{"formula": "W", "sg": "Pm-3n", "xc": "GFN1-xTB (tight binding)", "minimum optical phonon frequency ω_min at the Γ point (imaginary modes negative) [cm-1]": 45.01}